First-principles data

crystal & space group & functional & remark & result \\
\hline
As2Te3 & C2/m & PBE+D3(BJ) & - & unit cell volume (20 atoms) 549.0 Å³ \\
orthorhombic intermetallic CaAl & Cmcm, #63 & r²SCAN+rVV10 & - & unit cell volume (8 atoms) 216.6 Å³ \\
cubic intermetallic VIr & Pm$\bar{3}$m, #221 & DFT (LDA) & doubtful & unit cell volume 26.77 Å³; number of formula units Z 1 \\
trigonal Ni$_{3}$In$_{2}$Sb (nickel indium antimonide) & P3m1, #156 & DFT (r2SCAN) & - & unit cell volume 615.6 Å³; number of formula units Z 6 \\